[r²SCAN] monoclinic AlGa2Te4 (C2, monoclinic) (remark: doubtful: it includes the strain energy of another functional's geometry): energy relative to the I-42m ordering = 34.70 meV/atom
[WC] WS2 (tungsten disulfide), sheet, biaxially strained in plane by +1%: lowest zone-center optical phonon frequency (negative if imaginary) = 289.8 cm^-1
[r2SCAN with spin–orbit coupling] orthorhombic TaSr2N3 (Cmcm, orthorhombic): valence-band spin-splitting energy = 0.00 meV, coefficient α of the SOC-induced valence-band spin splitting = 0.00 eV Å, conduction-band spin splitting Δ_c = 0.00 meV, conduction-band spin-splitting coefficient α = 0.00 eV Å
[r²SCAN] tetragonal Sn3ZnPt4Ca2 (P-4m2, tetragonal) (remark: elastically unstable): density ρ = 10 g cm⁻³